Calculated properties

According to HSE06, Pd₂PtTe₄ (C2/m, monoclinic) has a calculated E_g^SOC of 0.00 eV.
According to HSE06, Sn₃Se₄ (C2/m, monoclinic) has a calculated E_g^SOC of 0.00 eV.
At the HSE06 level, Pt₄GaSb (P4/mmm, tetragonal) shows a calculated E_g^SOC of 0.00 eV.
At the r2SCAN level, La₅CuPb₃ (P6₃/mcm, hexagonal) shows a calculated E_g^SOC of 0.00 eV.
At the HSE06 level, Ga8SbP7 (F-43m) shows a calculated E_g^SOC of 1.44 eV.
At the HSE06 level, BaAu₄SnSb₂ (P4/mmm, tetragonal) shows a calculated E_g^SOC of 0.00 eV.
At the r2SCAN level, Ag₇Au₃In₂ (Cmmm, orthorhombic) shows a calculated E_g^SOC of 0.00 eV.
At the HSE06 level, AuPbSb (P6₃mc, hexagonal) shows a calculated E_g^SOC of 0.00 eV.